DFT results

MS1 predicts that TiAu2 in I4/mmm has a net magnetization of 0.2 μB/atom.